First-principles data

Q: What does r2SCAN+rVV10 give for Rb₃LuP₂ in Ibam?
A: The average net Bader charge per Rb atom is 0.73 e, the average net Bader charge per Lu atom is 1.69 e and the average net Bader charge per P atom is -1.94 e.